When RhBa₄I₂Cl (space group P2/m) is calculated with r²SCAN+rVV10, the abs. cross section per particle volume (small sphere in water, 400–700 nm) is 17 μm²/μm³ and the abs. cross section per particle volume (small sphere in water, 700–1350 nm) is 12 μm²/μm³.
When SnMgGe₂O₆ (space group C2/c) is calculated with r2SCAN, the cell volume per atom is 14.3 Å3/atom.
When CoSi₂ (111) on AlInP₂ (112) [zincblende (110)] is calculated with r²SCAN+rVV10, the shortest interfacial contact distance is 2.27 Å and the interface dipole barrier is 0.85 eV.
We ran r2SCAN on Pa2NpO7 (space group R-3m) and found that its me* (∥ ab) is 3.8 m_e.
We ran r²SCAN with spin–orbit coupling on electrons in Ca3(BO3)As (space group P63/mmc) and found that its 900 K Seebeck coefficient when doped to 1e+18 carriers per cubic centimeter is -746 μV K⁻¹, its 900 K Seebeck coefficient when doped to 1e+19 carriers per cubic centimeter is -548 μV K⁻¹, its 900 K Seebeck coefficient when doped to 1e+20 carriers per cubic centimeter is -353 μV K⁻¹ and its 900 K Seebeck coefficient when doped to 1e+21 carriers per cubic centimeter is -174 μV K⁻¹.
We ran PET-OMAD-S (machine-learned potential) on SnGe₃SeTe₃ (space group R3m) and found that its lowest q = 0 optical phonon frequency ν_opt (minus sign if imaginary) is 36.86 cm^-1.
We ran PET-OMat-S (machine-learned potential) on AlGaInBSb₄ (space group Pm) and found that its cell volume per atom is 28.5 Å3/atom.
When NpSc₂Ca₃N₆ (space group C2/m) is calculated with r2SCAN, the net magnetization is 0.073 T.
When ScSeO₃Br (space group Pnma) is calculated with r2SCAN, the number of electrons in occupied 2p states per O atom is 4.9 and the barycentre of the filled part of the O 2p band referenced to the valence band edge Ev is -3.11 eV.
We ran r²SCAN+rVV10 shifted to the HSE06 gap on Na5SbS4Cl2 (space group Amm2) and found that its direct absorption onset at α = 1 μm⁻¹ is 3.71 eV, its calculated onset–gap separation (E_onset − E_gap) is 0.35 eV, its direct absorption onset at α = 10 μm⁻¹ is 3.87 eV, its α_dir(589 nm) is 0.00 per μm and its ideal solar cell efficiency for a 0.5 μm thick absorber with direct absorption only is 0.6 %.
We ran r²SCAN+rVV10 on monolayer α-In₂Se₃ (octahedral In down) in contact with Td-WTe₂ and found that its unrelaxed work of adhesion is 0.253 J/m², its interlayer distance is 3.43 Å, its contact work function is 4.74 eV and its change in E_vac after adding the 2D layer is -0.799 eV.
We ran r²SCAN+D3(BJ) on SbInSeTe₂ (space group R3m) and found that its directionally averaged hole effective mass (harmonic mean) is 0.358 m_e.
When Au₃AsS₃ (space group P3̄m1) is calculated with Boltzmann equation in r²SCAN+rVV10, the proportion of κL due to wave-like phonon tunnelling at room temperature (Boltzmann equation, r2SCAN) is 8.44 %, the highest-to-lowest directional ratio of lattice thermal conductivity κl at room temperature obtained by solving the BTE with r2SCAN force constants is 1.81, the minimum over directions of the lattice thermal conductivity κl at room temperature from r2SCAN Boltzmann transport is 0.66 W/(m·K), the mean relative phonon linewidth at room temperature (BTE, r2SCAN) is 1.47 % and the r2SCAN BTE lattice thermal conductivity at room temperature, averaged over x, y and z is 1.01 W/(m·K).
We ran r2SCAN on Y2PtCu (space group Pmn21) and found that its interband ε2 at 3 eV is 9.8 and its interband ε2 at 5 eV is 6.5.
When Li2TiSiO5 (space group P4/nmm) is calculated with r²SCAN+U, the total magnetic moment per atom is 0.00 μ_B/atom.
When Zn₃RbCs₂H₉ (space group R3̄m) is calculated with MACE-MPA-0 (machine-learned potential), the cell volume per atom is 14.8 Å3/atom.
When Mg on Cu's site in CuAlTeS (space group Cc) is calculated with r²SCAN with HSE06 band edges (remark: further charges may be stable), the full width at half maximum of the emission band at room temperature for hole capture at charge -1 is 0.52 eV.
We ran r2SCAN on In3N2P (space group P31m) and found that its lowest q = 0 optical phonon frequency ν_opt (minus sign if imaginary) is 69.11 cm^-1.
We ran r²SCAN+rVV10 on ordered MoSe₀.₅S₁.₅ (space group P3m1) (temperature: 600 K) and found that its lattice heat conductivity is 27 W/(m·K), its kL (no isotope scattering) is 29 W/(m·K), its lattice thermal conductivity at a grain size of 100 nm is 15 W/(m·K), its lattice thermal diffusivity αL is 13 mm²/s, its heat capacity at constant volume (Cv) is 2.13 MJ/(m³ K) and its heat-capacity-weighted relative anharmonic linewidth (% of phonon frequency) is 0.51.
When TiN (100) on NdSF (001) is calculated with r²SCAN+rVV10 (remark: this method failed a lab check: work of separation), the work per unit area to separate the interface into two free surfaces is 0.68 J/m².
We ran r²SCAN+U on TbFe3(BO3)4 (space group R32) and found that its bulk modulus is 183 GPa.
We ran r²SCAN with spin–orbit coupling on AlCrV (space group I4mm) and found that its orbital magnetic moment of vanadium with spins along c is -0.017 μB and its mL(V) with spins along the a direction is -0.016 μB.
We ran r²SCAN shifted to the HSE06 gap with spin–orbit coupling on InBiPbCl₆ (space group P3̄1c) and found that its calculated onset–gap separation (E_onset − E_gap) is 0.05 eV, its direct absorption onset at α = 10 μm⁻¹ is 2.72 eV, its α_dir(589 nm) is 0.70 per μm and its ideal solar cell efficiency for a 0.5 μm thick absorber with direct absorption only is 18.7 %.
We ran PET-MAD-S 1.6 (machine-learned potential) on AgPdSc (space group Cmcm) (shear strain of +1.5% between the [010] and [100] directions) and found that its lowest q = 0 optical phonon frequency ν_opt (minus sign if imaginary) is 59.46 cm^-1.
We ran LDA on Sr3OSe2 (space group P-3m1) and found that its calculated minimum direct band gap is 2.287 eV.
When RhCa₇N₆ (space group Ibam) is calculated with r2SCAN, the highest spin moment in any atom-centred sphere is 0.99 μB.
When Al₂CTe (space group I4̄2d) is calculated with PBEsol, the average electron effective mass is 0.29 m_e.
We ran r²SCAN+rVV10 on C₁₈H₂₂I₂N₂O₇ (space group C2) and found that its Vzz at the N nucleus is 2.20 ×10²¹ V/m², its EFG asymmetry (N) is 0.84, its modulus of the nitrogen nuclear quadrupole coupling e²Qq/h is 1.09 MHz, its highest NQR transition frequency for N is 1.04 MHz, its Vzz at the I nucleus is 110 ×10²¹ V/m² and its EFG asymmetry (I) is 0.09.
We ran r²SCAN+rVV10 on zirconium phosphite (space group P3̄) and found that its phonon contribution to the Helmholtz free energy (T = 50 K) is 122 meV/atom, its phonon contribution to the Helmholtz free energy (T = 100 K) is 120 meV/atom, its phonon contribution to the Helmholtz free energy (T = 200 K) is 112 meV/atom, its phonon contribution to the Helmholtz free energy (T = 298 K) is 98 meV/atom, its phonon contribution to the Helmholtz free energy (T = 600 K) is 28 meV/atom and its phonon contribution to the Helmholtz free energy (T = 1000 K) is -111 meV/atom.
When holes in GaInZnSe₄ (space group I4̄) is calculated with r²SCAN with spin–orbit coupling, the maximum power factor divided by relaxation time at room temperature with a Seebeck coefficient magnitude of at least 100 μV/K is 8.8 ×10¹⁰ W/(m K² s).
We ran r2SCAN on half-Heusler RuZrTe and found that its max. thickness-shear k² is 3.2 %, its maximum effective transverse piezoelectric coefficient e31,f is 0.86 C/m² and its largest energy harvesting figure of merit e31,f²/ε is 3.2 GPa.
When V₄ZrHf₃Ge₄ (space group I4mm) is calculated with PET-OMat-S (machine-learned potential), the cell volume per atom is 16.7 Å3/atom.